Computed values

Crystal; Space group; Theory; Result
orthorhombic Ni8ZnSi2; No. 71; DFT (r2SCAN); "energy above hull (E_hull) 48 meV atom⁻¹; cohesion energy 4.68 eV per atom; N(EF) 0.55 per eV per atom; unrenormalized Sommerfeld coefficient γ0 14.2 mJ/(mol K²); theoretical density 8.13 g/cc"
tetragonal Fe2CoAuN; No. 123; DFT (r2SCAN); "energy above hull (E_hull) 89 meV atom⁻¹; cohesion energy 4.51 eV per atom; N(EF) 0.68 per eV per atom; unrenormalized Sommerfeld coefficient γ0 8.05 mJ/(mol K²); theoretical density 10.95 g/cc; formation energy with SOC -0.069 eV per atom"
orthorhombic Sr3Ir2Sb3; No. 63; r2SCAN+rVV10; "energy above hull (E_hull) 87 meV atom⁻¹; cohesion energy 4.48 eV per atom; N(EF) 0.54 per eV per atom; unrenormalized Sommerfeld coefficient γ0 10.24 mJ/(mol K²); theoretical density 8.00 g/cc; formation energy with SOC -0.799 eV per atom"
Zr2AuAl; Pmmm; DFT (r2SCAN); "energy above hull (E_hull) 69 meV atom⁻¹; cohesion energy 5.12 eV per atom; N(EF) 0.70 per eV per atom; unrenormalized Sommerfeld coefficient γ0 6.56 mJ/(mol K²); theoretical density 8.74 g/cc; formation energy with SOC -0.541 eV per atom"